First-principles data

| compound | symmetry | case | method | lattice thermal conductivity within one 100 nm grain (a) [W/(m K)] | lattice thermal conductivity within one 100 nm grain (b) [W/(m K)] | lattice thermal conductivity within one 100 nm grain (c) [W/(m K)] |
|---|---|---|---|---|---|---|
| MnSr3N3 | Cmcm | temperature: 600 K | r2SCAN meta-GGA | 1.5 | 1.5 | 1.7 |
| Bi2SmO4Cl | P4/mmm | temperature: 300 K | r2SCAN meta-GGA | 6.7 | 6.7 | 0.88 |
| PdMgSr3O6 | R-3c | temperature: 300 K | r2SCAN meta-GGA | 3.4 | 3.4 | 5.0 |
| CdCu2GeTeS3 | Cm | temperature: 300 K | r2SCAN meta-GGA | 1.9 | 1.9 | 1.6 |
| TiAg2Li2S4 | I-42m | temperature: 300 K | r2SCAN meta-GGA | 1.1 | 1.1 | 0.57 |
| ordered Mg0.25Hg0.25Zn0.5Se | I-42m | temperature: 300 K | r²SCAN+rVV10 | 1.8 | 1.8 | 1.2 |
| ZnIn2Se3S | P1 | at 600 K | r²SCAN+rVV10 | 1.6 | 1.6 | 1.7 |
| IrLiNa2O4 | P2/m | temperature: 300 K | r2SCAN meta-GGA | 3.0 | 11 | 3.3 |